DFT results

## ordered Cd0.5Zn0.5Te in I-42d
an independent-particle absorption spectrum (r2SCAN+rVV10, shifted to HSE06's gap) results
limiting solar efficiency of a film 30 nm thick: 6.27 %
calculated height of the onset of absorption above the band gap: 0.05 eV
birefringence at 589 nm: 0.030
refractive index at 589 nm: 3.07